Calculated properties

In₂Cd (Fm3̄m, no. 225)
functional: PET-OMat-S (machine-learned potential)
lowest optical-branch frequency at the BZ center (negative for an imaginary mode): 75.67 cm-1

Al₃PAs₂ (P3m1, no. 156), (101̄0) plane strained biaxially by -2%
functional: WC
calculated Eg: 1.09 eV

AlNiF₆ (R3̄, no. 148), element: Li
functional: r2SCAN+U
mean binding energy of lithium atoms occupying interstitial voids: 6.05 eV per atom
average Li insertion potential vs. Li metal: 6.05 V
volume expansion upon Li insertion: 7.8 %
incorporated Li content x (atoms/f.u.): 1
decomposition energy after filling with lithium (negative if stable): 32 meV per atom

BeTcHfB (Amm2, no. 38)
functional: r2SCAN
ΔHf: -0.64 eV per atom

NpTe2 (P4/nmm)
functional: r2SCAN
maximum atomic magnetic moment μ_max: 3.89 μ_B
Fermi-level spin polarization magnitude: 24 %

PaLuRa₂O₆ (Fm3̄m, no. 225)
functional: r2SCAN
ΔHf: -3.59 eV per atom

BeHgZnTe3 (P3m1)
functional: PET-OMAD-S (machine-learned potential)
lowest optical-branch frequency at the BZ center (negative for an imaginary mode): 18.11 cm-1

thallium tellurite (Tl₂TeO₃) (Cm, no. 8)
functional: r2SCAN+rVV10
total magnetic moment per atom: 0.00 μB per atom